At the DFT-r2SCAN level, trigonal B19 N25 Ta9 in P3, no. 143 shows a formation energy of -1.07 eV per atom.
According to r2SCAN+rVV10, trigonal Ca1 Cl6 K1 Tl1 in P-31c, no. 163 has a formation energy of -1.87 eV per atom.